Calculated properties

| crystal | space group | method | unit cell volume [Å³] | number of atoms in the cell |
|---|---|---|---|---|
| InGa7O12 | P-1 | HSE | 438.0 | 40 |